hybrid DFT (HSE06) gives BaTlGeH (#156) a total magnetic moment of 0.00 μB per formula unit.

r²SCAN+U gives Sr3NiCoO5 (#15) a net moment of 0.00 μB/formula unit.

DFT (r2SCAN) predicts that HfTi4Ru (#12) has a net magnetic moment of 0.00 μB/formula unit.

TASK gives Mg2MnHgTe4 (#156) (remark: not the ground state) a total magnetic moment per formula unit of 4.99 μB.

DFT (r2SCAN) gives Ag2Ir2O5 (#12) a magnetic moment of 0.00 μB per formula unit.

r²SCAN+rVV10 predicts that Ba3Zr2O7 (I4/mmm) has a magnetic moment of 0.00 μB per formula unit.

r²SCAN+rVV10 gives FeTaSe3 (#36) a total magnetic moment of 0.00 μB/formula unit.

DFT (r2SCAN) gives TiNbSn (#194) a magnetic moment per formula unit of 0.00 μB.

r²SCAN+rVV10 predicts that InHfCl4F (C2/m) has a magnetic moment of 0.00 μB per formula unit.

RPBE predicts that Pb2MnVO6 (#25) (remark: another spin order may be lower) has a net moment of 3.65 μB/formula unit.

DFT (r2SCAN) predicts that AgInVF6 (#216) (remark: another spin order may be lower) has a net moment m per formula unit of 1.00 μB.

r²SCAN+rVV10 gives SrPbSnF6 (#2) a magnetic moment of 0.00 μB/formula unit.

DFT (r2SCAN) predicts that SmPd2Au3 (#44) (remark: 4f moments left out) has a total spin moment per formula unit of 0.00 μB.

DFT (r2SCAN) predicts that HfTiInC (P-3m1) has a total spin moment per formula unit of 0.00 μB.

DFT (r2SCAN) predicts that CaZrPd2 (#123) has a magnetic moment of 0.00 μB per formula unit.

DFT (r2SCAN) predicts that CaNi2O4 (#57) has a total magnetic moment of 0.00 μB per formula unit.

r²SCAN+rVV10 gives K3Li3P2 (#166) a net moment per formula unit of 0.00 μB.

r²SCAN+U predicts that CuNi2O4 (#227) has a net magnetic moment of 1.00 μB per formula unit.

hybrid DFT (HSE06) predicts that CsNdS2 (P63/mmc) (remark: other calculations of this phase find no net moment) has a total magnetic moment per formula unit of 3.0 μB.

hybrid DFT (HSE06) predicts that tellurium dioxide (TeO2) (#109) has a net magnetic moment of 0.00 μB/formula unit.

DFT (r2SCAN) gives Sc4ThGeN3 (#63) a net magnetic moment of 0.00 μB/formula unit.

r²SCAN+rVV10 gives Tl3YS3 (#11) a magnetic moment of 0.00 μB per formula unit.

r²SCAN+rVV10 predicts that NiVTe (#164) has a magnetic moment of 0.1 μB per formula unit.

DFT (r2SCAN) predicts that La3Ga5TaO14 (P321) has a total spin moment per formula unit of 0.00 μB.

DFT (r2SCAN) gives Zr3TlS (#63) a magnetic moment of 0.00 μB/formula unit.

DFT (r2SCAN) predicts that Fe13Ge3 (#221) has a magnetic moment per formula unit of 33.42 μB.

r²SCAN+rVV10 predicts that La2ZnNiS6 (#1) (remark: the magnetic order is undecided) has a total magnetic moment per formula unit of 0.01 μB.

hybrid DFT (HSE06) predicts that RuF2Br2 (#65) (remark: not the ground state) has a net moment per formula unit of 2.0 μB.

B3LYP gives Ba7TiW8O32 (#82) (remark: the magnetic order is undecided) a total magnetic moment of 2.00 μB/formula unit.

rev-vdW-DF2 predicts that SnMoCl4 (#10) (remark: another spin order may be lower) has a total magnetic moment of 2.25 μB/formula unit.

vdW-DF2 gives Ti2Au3 (#129) (remark: other calculations of this phase find no net moment) a total spin moment per formula unit of 0.67 μB.

r²SCAN+rVV10 predicts that K2NiI6 (#128) has a net magnetisation of 2.00 μB per formula unit.